Simulation summary

Q: What does DFT-PBEsol give for rhombohedral Sc$_{5}$Ti$_{3}$N$_{8}$ (R$\bar{3}$m)?
A: The bulk modulus is 245 GPa.

Q: What does DFT-r2SCAN give for tetragonal Ti$_{2}$ZnIn (P4/mmm)?
A: The bulk modulus is 106 GPa.

Q: What does DFT-r2SCAN give for orthorhombic La$_{2}$Ir$_{2}$Ga (Immm)?
A: The bulk modulus is 108 GPa.

Q: What does MACE-MPA-0 (machine-learned potential) give for tetragonal Cs$_{2}$CdGeS$_{4}$ (I$\bar{4}$)?
A: The bulk modulus is 23 GPa.